DFT results

With PBEsol+U, we obtain for tetragonal magnesium vanadium oxide (Mg₂VO₄) [I4₁/amd, #141] an ε_inf of 4.24, an ionic dielectric constant of 9.25, a n of 2.06, a refractive index anisotropy (Δn) of 0.021, a below-bandgap Fresnel reflectance of 0.120 and a clamped-ion polarisability of 8.97 Å³ per formula unit.
With r2SCAN meta-GGA, we obtain for V4Cr3Co [Pmmm] a Fermi-level density of states of 0.49 per eV per atom.